Computed values

At the DFT (r2SCAN) level, rhombohedral Cs$_4$CaMg$_3$F$_{12}$ (space group R$\bar{3}$m) shows an occupied Cs p-band center of -4.29 eV.
According to DFT (r2SCAN), elpasolite Cs2NaScF6 (space group Fm-3m) has an occupied Cs p-band center of -3.97 eV.